Computed values

triclinic Ba4F24HP3 (space group P-1) by r2SCAN meta-GGA → atomic volume 14.0 Å³ per atom